DFT results

Q: What does PET-OMAD-S (machine-learned potential) give for Y5Ga3 (space group P63/mcm)?
A: The conventional cell volume is 404.5 Å³ and the number of formula units Z is 2.